[r²SCAN] ZnMgO2 (P-4m2, no. 115), -4.5% (001) biaxial strain, out-of-plane dimension fixed: mean nearest-neighbour (NN) spacing = 1.909 Å, d_min(Zn–first shell) = 1.922 Å, longest Zn–X distance (X = first-shell neighbor) = 1.926 Å
[r²SCAN] In2CrHf6 (P-62m, no. 189): Hf 5d PDOS at E_F (states/eV/Hf atom) = 0.91, Cr 3d PDOS at E_F (states/eV/Cr atom) = 0.46, In 5s PDOS at E_F (states/eV/In atom) = 0.016, In 5p PDOS at E_F (states/eV/In atom) = 0.26
[r²SCAN+U] NbFeMn2O6 (R3, no. 146): shear elastic modulus = 65.9 GPa, tensile modulus = 175 GPa, Poisson ratio = 0.33, density ρ = 5.27 g cm⁻³, bulk modulus of elasticity = 164 GPa, elastic anisotropy index Aᵁ = 0.31
[r²SCAN] AlPtPdY (P-3m1, no. 164): hyperbolic spectral bandwidth Δ(ħω) = 0.00 eV, average interband ε₂ between 800 and 2500 nm = 36
[r²SCAN] Sn3Zn5Ba2 (Ibam, no. 72): average partial charge on barium by Bader partitioning = 1.23 e, average partial charge on zinc by Bader partitioning = -0.14 e, average partial charge on tin by Bader partitioning = -0.59 e
[r²SCAN+rVV10] C9H20N2O4 (P21, no. 4): mean atomic volume = 8 Å3/atom
[evGW0@r²SCAN] GaIn3Ca2Te8 (Pm, no. 6), (010) in-plane biaxial strain of +1.2%: calculated direct gap E_g,dir = 2.069 eV
[MACE-MPA-0 (machine-learned potential)] Ga3B4P7 (I-4m2), -1% biaxial strain in the (100) plane: lowest optical phonon frequency at Γ (imaginary shown as negative) = 70.45 cm⁻¹
[HSEsol] NbZr6 (R-3, no. 148): average DOS within approximately ±0.2 eV of the Fermi level = 1.054 states/eV per atom
[r²SCAN + spin-orbit coupling] covellite CuS (P63/mmc), electrons (remark: The undoped crystal's own electrons and holes change the coefficient by 10 μV/K or more up to 10²¹ per cm³ at 300 K, up to 10²¹ at 600 K and up to 10²¹ at 900 K, and the second set's often at heavier doping and lower temperature too. Those values, of which some even have their sign reversed, hang on the overlap, and on giving electrons and holes the same relaxation time. r2SCAN can close a real gap. HSE06 gives these bands no gap): thermopower S with 1e+18 carriers/cm³ at 600 K = 16 uV/K, thermopower S with 1e+19 carriers/cm³ at 600 K = 16 uV/K, thermopower S with 1e+20 carriers/cm³ at 600 K = 16 uV/K, thermopower S with 1e+21 carriers/cm³ at 600 K = 18 uV/K
[r²SCAN+U shifted to the HSE06 gap] TlCoGaO4 (Imma): calculated absorption onset energy minus bandgap = 1.08 eV, threshold energy for direct absorption of 10 per micrometer = 3.25 eV, 589 nm absorption coefficient due to k-conserving transitions = 0.39 per μm, limiting efficiency of a 0.5-micrometre-thick solar cell based on the direct absorption spectrum = 10.6 %
[r²SCAN + spin-orbit coupling] tetragonal WSi2 (remark: The undoped crystal's own electrons and holes change the coefficient by 10 μV/K or more up to 10²⁰ per cm³ at 300 K, up to 10²¹ at 600 K and up to 10²¹ at 900 K, and the second set's often at heavier doping and lower temperature too. Those values, of which some even have their sign reversed, hang on the overlap, and on giving electrons and holes the same relaxation time. HSE06 gives these bands no gap): intrinsic Seebeck coefficient at 300 K with DOS scattering = 0 uV/K, intrinsic Seebeck coefficient at 600 K with DOS scattering = -3 uV/K, intrinsic Seebeck coefficient at 900 K with DOS scattering = -7 uV/K